1. NaLi2Sm2Tl4 [I4/mmm]: DFT-r2SCAN (remark: 4f moments left out) magnetic moment per atom 0.00 Bohr magnetons per atom
2. hexagonal AsGaO3 [No. 182]: r2SCAN+rVV10 magnetic moment per atom 0.00 Bohr magnetons per atom
3. L12 NiPd3: DFT-r2SCAN magnetic moment per atom 0.51 Bohr magnetons per atom
4. orthorhombic CsCuPRb [No. 40]: DFT-r2SCAN magnetic moment per atom 0.00 Bohr magnetons per atom
5. 3R-zinc thioindate: r2SCAN+rVV10 magnetic moment per atom 0.00 Bohr magnetons per atom
6. CrSn9O20 [C2/m]: PBE+U magnetic moment per atom 0.07 Bohr magnetons per atom
7. monoclinic BiBrMgO2 [No. 11]: vdW-DF3-opt2 magnetic moment per atom 0.00 Bohr magnetons per atom
8. monoclinic ClISi [No. 11]: r2SCAN+D4 magnetic moment per atom 0.00 Bohr magnetons per atom
9. cubic BaO3Os [No. 221]: DFT-r2SCAN magnetic moment per atom 0.00 Bohr magnetons per atom
10. LuAl3Se6 [P-31c]: DFT-r2SCAN magnetic moment per atom 0.00 Bohr magnetons per atom
11. tetragonal Ag2Hf3Ta [No. 99]: DFT-r2SCAN magnetic moment per atom 0.00 Bohr magnetons per atom
12. RbCrO2 [I-42d]: DFT-r2SCAN magnetic moment per atom 0.75 Bohr magnetons per atom
13. trigonal Br6LaNaSr [No. 163]: DFT-r2SCAN magnetic moment per atom 0.00 Bohr magnetons per atom
14. BaO2·2H2O [Cmm2]: r2SCAN+rVV10 magnetic moment per atom 0.00 Bohr magnetons per atom
15. Li3MgNpO6 [C2]: DFT-r2SCAN magnetic moment per atom 0.00 Bohr magnetons per atom
16. tetragonal Ge2O6Ti [No. 136]: DFT-r2SCAN magnetic moment per atom 0.00 Bohr magnetons per atom